trigonal Ba8 Nb4 O24 Ti3 (P3m1) | DFT-r2SCAN | electron density of states mass: 1.6 m_e | effective density of conduction states at 300 K: 4.9e+19 per cm³ | distance to the next conduction band: 0.09 eV | hole mass: 3.9 m_e | hole density of states mass: 3.0 m_e | effective density of valence states at 300 K: 1.3e+20 per cm³
CsTcHCl6 (Cm) | r2SCAN+rVV10 | electron density of states mass: 9.4 m_e | effective density of conduction states at 300 K: 7.2e+20 per cm³ | distance to the next conduction band of its spin: 0.08 eV | hole mass: 6.3 m_e | hole density of states mass: 9.6 m_e | effective density of valence states at 300 K: 7.4e+20 per cm³
triclinic C26H28N6 (P-1) | r2SCAN+rVV10 | electron density of states mass: 5.2 m_e | effective density of conduction states at 300 K: 3e+20 per cm³ | distance to the next conduction band: 0.01 eV | hole mass: 19 m_e | hole density of states mass: 11 m_e | effective density of valence states at 300 K: 9.2e+20 per cm³
triclinic C20H14ClN (P-1) | r2SCAN+rVV10 | electron density of states mass: 9.8 m_e | effective density of conduction states at 300 K: 7.7e+20 per cm³ | distance to the next conduction band: 0.00 eV | hole mass: 12 m_e | hole density of states mass: 8.9 m_e | effective density of valence states at 300 K: 6.7e+20 per cm³
monoclinic C1 K1 N3 O2 (P21/c) | DFT-r2SCAN | electron density of states mass: 7.2 m_e | effective density of conduction states at 300 K: 4.8e+20 per cm³ | distance to the next conduction band: 0.00 eV | hole mass: 8.5 m_e | hole density of states mass: 8.2 m_e | effective density of valence states at 300 K: 5.9e+20 per cm³
tetragonal O4 Sb1 V1 (I41md) | DFT-r2SCAN | electron density of states mass: 0.24 m_e | effective density of conduction states at 300 K: 2.9e+18 per cm³ | distance to the next conduction band of its spin: 1.22 eV | distance to the conduction bottom of the other spin: 0.26 eV | hole mass: 3.1 m_e | hole density of states mass: 3.4 m_e
Cs2Li4BiSb (Pmm2) | r2SCAN+rVV10 | electron density of states mass: 0.24 m_e | effective density of conduction states at 300 K: 2.9e+18 per cm³ | distance to the next conduction band: 0.51 eV | hole mass: 0.43 m_e | hole density of states mass: 1.1 m_e | effective density of valence states at 300 K: 2.8e+19 per cm³
monoclinic O4 Si1 Th1 (P21/c) | DFT-r2SCAN | electron density of states mass: 10 m_e | effective density of conduction states at 300 K: 8.4e+20 per cm³ | distance to the next conduction band: 0.00 eV | hole mass: 2.4 m_e | hole density of states mass: 3.0 m_e | effective density of valence states at 300 K: 1.3e+20 per cm³